Computed values

When HfNiAu [I4mm] is calculated with DFT (r2SCAN), the volume of the conventional unit cell (6 atoms) is 96.90 Å³.
When Al4Sb3As [I-42m] is calculated with r2SCAN+rVV10, the unit cell volume is 439.0 Å³ and the number of formula units Z is 2.
When BeIBr [Ima2] is calculated with PBE+D3(BJ), the cell volume V is 364.3 Å³ and the number of formula units Z is 4.
We ran DFT (PBEsol) on TiPd2 [I4/mmm] and found that its cell volume V is 89.60 Å³ and its number of formula units Z is 2.
We ran DFT (r2SCAN) on Ta2WSi6 [C222] and found that its unit-cell volume is 252.8 Å³, its number of atoms in the cell is 18 and its volume per atom is 14.05 Å³.
When fluorite-type SrF2 is calculated with PET-MAD-S 1.6+D3(BJ) (machine-learned potential), the unit cell volume (12 atoms) is 192.7 Å³ and the volume per atom is 16.06 Å³.
When Bi24RuSb7S48 [P1] is calculated with r2SCAN+rVV10, the volume of the unit cell (Z = 1) is 2086 Å³.
When Ca7Mg16BeF48 [Pm] is calculated with r2SCAN0, the unit cell volume is 919.4 Å³ and the number of formula units Z is 1.
When Lu2ScRhC4 [Immm] is calculated with DFT (r2SCAN), the unit-cell volume is 199.4 Å³, the number of atoms in the cell is 16 and the volume per atom is 12.46 Å³.
When VP [I41md] is calculated with r2SCAN+rVV10, the conventional cell volume (8 atoms) is 104.7 Å³.
When Li2HgSnSe4 [I-42m] is calculated with r2SCAN+rVV10, the cell volume V is 411.8 Å³ and the number of formula units Z is 2.
When BaMgNF [P4/nmm] is calculated with DFT (PBEsol), the unit cell volume is 132.9 Å³ and the number of formula units Z is 2.
We ran MACE-MPA-0 (machine-learned potential) on In2Ge2Te7 [C2/m] and found that its cell volume is 844.1 Å³ and its number of formula units Z is 2.
We ran SevenNet-l3i5 (machine-learned potential) on ScInN2 [P4/mmm] and found that its conventional cell volume is 49.21 Å³ and its number of formula units Z is 1.
When ScCu2 [I4/mmm] is calculated with r2SCANh, the conventional cell volume is 89.16 Å³ and the number of formula units Z is 2.
We ran r2SCAN+rVV10 on InGaS2 [C2/c] and found that its volume of the conventional unit cell is 379.7 Å³, its number of formula units Z is 4 and its volume per atom is 23.73 Å³.